With r2SCAN+SOC, we obtain for In2BiSe in P4/mmm a unit cell volume of 112.7 Å³, a number of formula units Z of 1 and a volume per atom of 28.18 Å³.